PET-OMat-S (machine-learned potential) gives InGa$_2$As$_3$ (#36) a cell volume (Z = 4) of 616.7 Å³ and a volume per atom of 25.69 Å³.
DFT (r2SCAN) gives ScGaAlInN$_4$ (#6) a cell volume of 103.1 Å³ and a number of formula units Z of 1.
PET-OMat-S (machine-learned potential) gives MgSnN2 (I-42d) a cell volume of 230.0 Å³, a number of formula units Z of 4 and a volume per atom of 14.38 Å³.
DFT (r2SCAN) gives Cs$_3$RbAg$_2$PAs (#6) a cell volume of 281.7 Å³ and a number of atoms in the cell of 8.
DFT-PBEsol predicts that K$_4$InGa$_3$S$_8$ (#1) has a cell volume (16 atoms) of 416.1 Å³ and a volume per atom of 26.01 Å³.
DFT (r2SCAN) gives Zr$_2$Ir$_2$FeCo (#12) a cell volume (12 atoms) of 188.7 Å³.
PET-OMAD-S (machine-learned potential) gives SnSi3O8 (P2/m) a cell volume of 106.4 Å³ and a number of formula units Z of 1.
DFT (r2SCAN) gives Zn$_3$SnF$_8$ (#8) a cell volume of 372.2 Å³, a number of formula units Z of 2 and a volume per atom of 15.51 Å³.